1. hafnium selenite (space group No. 146): r2SCAN+rVV10 shifted to the HSE06 gap ordinary refractive index at 589 nm 1.94, refractive index along the c axis at 589 nm 1.79